Within a search for hops corrected in HSE06 (with a learned potential, which alone relaxed some or all structures), AlTaO4 (space group C2/m) (ion: O, by: vacancy, directions: 3) (remark: here with no correction for the supercell's size) is found to have an activation energy for oxygen migration in all three dimensions by the vacancy mechanism, calculated with HSE06 of 2.15 eV.